Simulation summary

formula; space group; case; functional; result
CuInMgSn; P3m1; -; SOGGA; density of states within about 0.2 eV of the Fermi level 0.269 states/eV per atom
Pd3Te8; R-3; +1.6% uniaxial strain along [0001]; DFT (r2SCAN); mean transverse strain -0.509 %
BaFeO8S2; P-1; -; r2SCAN+U; "free path beyond which half of the heat is carried at 300 K by the Boltzmann equation in r2SCAN+U 8.0 nm; share of the heat-carrying phonons' scattering that is by four-phonon collisions at 300 K by the Boltzmann equation in r2SCAN+U 16.6 %"
HfS2Se2Zr; P2/m; -; DFT-LDA; computed band gap 0.3 eV
CsNa2RbSe2; P4mm; -; DFT (r2SCAN); static permittivity 8
Co2PtS4; Fd-3m; -; DFT (r2SCAN); "interband ε2 (3 eV) 10; interband ε2 (5 eV) 4.6"
α-quartz SiO2; P3221; at 12 GPa; DFT (r2SCAN); change in volume -17.25 %
BaDy2O5Pd; P4/mbm; -; DFT (r2SCAN); "shear modulus 71.5 GPa; Young's modulus 185 GPa; Poisson ratio 0.29; density 8.68 g/cm³; hydrostatic bulk modulus 150 GPa; universal anisotropy index 0.29"